First-principles data

According to HSE, Zr3HfSe2Te6 (space group P2/m) (-1.2% biaxial strain in the (010) plane) has a theoretical E_gap of 0.0 eV.

At the v2-sregTM level, Ga2Al3P5 (space group Imm2) shows a theoretical minimum direct energy gap of 1.665 eV.

According to HSE, triclinic Ag1 Al2 Cu1 S1 Te3 (space group P1) has a theoretical E_gap of 2.1 eV.

At the r²SCAN level, hexagonal Ga1 In1 O7 Zn4 (space group P63/mmc) shows a combined compliance S11 + S12 (0 K) of 3.67 1/TPa, a s13(0 K) of -1.59 1/TPa and a s33(0 K) of 5.25 1/TPa.

According to M11, monoclinic Sn2 Te5 (space group C2/m) has a theoretical E_gap of 4.6 eV.

According to r2SCAN+SOC, hexagonal molybdenum sulfide selenide (MoSeS) (space group P-6m2) (remark: The undoped crystal's own electrons and holes change the coefficient by 10 μV/K or more up to 10¹⁸ per cm³ at 600 K and up to 10¹⁹ at 900 K, and the second set's often at heavier doping and lower temperature too. Those values hang on the gap, and on giving electrons and holes the same relaxation time. r2SCAN usually makes a gap too narrow. HSE06 gives these bands a gap of 0.97 eV) has an intrinsic Seebeck coefficient at 900 K with DOS scattering of -97 μV K⁻¹.

At the r²SCAN level, tetragonal Ca2 Si3 Zn5 (space group P4mm) shows a single-crystal elastic constant C11 of 139 GPa, a single-crystal elastic constant C12 of 41.0 GPa, a single-crystal elastic constant C13 of 39.1 GPa, a single-crystal elastic constant C33 of 166 GPa, a single-crystal elastic constant C44 of 56.2 GPa and a single-crystal elastic constant C66 of 37.6 GPa.

According to r2SCAN with HSE06 band edges, Mg at the Nd position in orthorhombic Ba1 Ga1 Nd1 O4 (space group P212121) (remark: further charges may be stable; 4f levels left out) has a (2+/0) thermodynamic transition level above the valence band edge of 0.77 eV, a (2+/0) thermodynamic transition level below the conduction band edge of 4.70 eV, a (0/-) thermodynamic transition level above the valence band edge of 1.10 eV and a (0/-) thermodynamic transition level below the conduction band edge of 4.37 eV.

At the r2SCAN+D3(BJ)-ATM level, cubic In6 O12 Sr4 Te1 (space group I-43m) shows a mean electronic dielectric constant ε_∞ of 3.266, a directionally averaged long-wavelength refractive index of 1.807 and a double refraction (n_e − n_o) of 0.000.

At the r²SCAN level, tetragonal Hf1 Ir6 Mo1 (space group P4/mmm) shows a ⟨V_Bader⟩(Hf) of 10.8 Å³, a ⟨V_Bader⟩(Mo) of 11.6 Å³ and a ⟨V_Bader⟩(Ir) of 16.1 Å³.

According to HSE, tetragonal Cu2 O2 Ra1 (space group I41/amd) has a theoretical E_g^dir of 2.60 eV and a theoretical E_gap with SO coupling of 2.57 eV.

According to r²SCAN, tetragonal In5 Mg2 (space group I4/mmm) has a ⟨V_Bader⟩(Mg) of 8.4 Å³ and a ⟨V_Bader⟩(In) of 32.1 Å³.

According to rVV10, trigonal Pt1 S3 Te1 Ti1 (space group P3m1) (on the lattice of ZrPtS3Te) (remark: without LO-TO splitting) has an ω_max(Γ) of 280 cm⁻¹.

At the r2SCAN+rVV10 level, the (401) surface of P2O3F4 (space group Cmcm) shows a surface formation energy of 0.0 J m-2.

At the GGA-PBEsol level, rhombohedral P3 Pd7 (space group R-3) shows a ħω_p,a of 2.9 eV and a ħω_p,c of 3.0 eV.

At the HISS level, trigonal Co3 Cu1 In2 (space group P3m1) shows a theoretical E_gap of 0.0 eV.